formula; symmetry; theory; energy above the ground-state hull [meV per atom]; E_coh per atom [eV/atom]; mass density [g/cm3]
BaNbO8P2; No. 12; r²SCAN; 13; 5.97; 3.97